{"formula": "ordered Mg0.25Zn0.75F2", "sg": "Immm", "xc": "DFT (PBEsol)", "mean interatomic distance between zinc and its 6 nearest neighbouring atoms [Å]": 2.038}